Simulation summary

Cr2Rh2N in R-3m, (0001) surface by r2SCAN (remark: on (0001), with the saddle 0.12 eV below the gas) => r2SCAN H$_{2}$(g) dissociative chemisorption barrier 0 eV
TiGa4C4 in P-3m1, (0001) surface by r2SCAN (remark: on the second side of (0001), next to C and Ga) => r2SCAN H$_{2}$(g) dissociative chemisorption barrier 1.21 eV, r2SCAN final-state (FS) energy of H$_{2}$ split into neighbouring adsorbates 0.25 eV, TS energy for H$_{2}$ bond scission calculated with the r2SCAN meta-GGA 1.21 eV
La$_{3}$ScO in #221, (100) face by the study of a molecule's splitting in DFT (r2SCAN, on a path from the gas that only a learned potential relaxed) (remark: on the LaSc side of (100)) => r2SCAN H$_{2}$(g) dissociative chemisorption barrier 0 eV
ThSiSe in #139, (001) face by r2SCAN (remark: on (001), nearest to Se and Th) => r2SCAN H$_{2}$(g) dissociative chemisorption barrier 2.13 eV, TS energy for H$_{2}$ bond scission calculated with the r2SCAN meta-GGA 2.13 eV, r2SCAN final-state (FS) energy of H$_{2}$ split into neighbouring adsorbates 2.04 eV